At the r2SCAN meta-GGA level, TaW2 [Fmmm, #69] shows a lowest plasma frequency of any direction of 6.58 eV, a highest plasma frequency of any direction of 7.18 eV, a plasma frequency along a of 7.18 eV, a plasma frequency along b of 6.97 eV, a plasma frequency along c of 6.58 eV and a root-mean-square Fermi velocity of 8.57 10⁵ m/s.